Simulation summary

Formula & Space group & Method & Result \\
\hline
Ag2CuAsSe4 & I-4 & r2SCAN+rVV10 & unit cell volume 383.2 Å³; number of formula units Z 2; volume per atom 23.95 Å³ \\
MgYZn2 & Fm-3m & DFT (r2SCAN) & cell volume (Z = 4) 312.7 Å³ \\
triclinic LiTe & P-1 & DFT (PBEsol) & unit cell volume (4 atoms) 106.9 Å³ \\
cubic NTb & Fm-3m & HSEsol & unit cell volume (8 atoms) 116.6 Å³ \\
rock-salt AlP & - & rev-vdW-DF2 & unit cell volume (8 atoms) 131.1 Å³ \\
orthorhombic Po2Th & Pnma & DFT (r2SCAN) & cell volume V (12 atoms) 471.7 Å³ \\
cubic Hf3Sn & Pm-3m & hybrid DFT (HSE06) & cell volume (Z = 1) 87.05 Å³ \\
MgS & F-43m & vdW-DF-cx & conventional cell volume (8 atoms) 182.6 Å³ \\
monoclinic ordered Sc0.25Al0.75N & Cm & DFT (PBEsol) & volume of the unit cell (16 atoms) 181.4 Å³ \\
orthorhombic Ga4Zr3 & Immm & DFT (r2SCAN) & volume of the conventional unit cell (Z = 2) 261.1 Å³ \\
hexagonal CN2Zr3 & P-6m2 & DFT (PBEsol) & unit cell volume 145.6 Å³; number of formula units Z 2 \\
Ta2NbGa2 & P4/mbm & DFT (r2SCAN) & unit cell volume (10 atoms) 165.4 Å³ \\